compound & space group & functional & remark & energy relative to the P4/mmm structure [meV/atom] \\
\hline
Mg3BN3 & P63/mmc & HSE06 hybrid DFT & doubtful: it includes the strain energy of another functional's geometry & -53.49 \\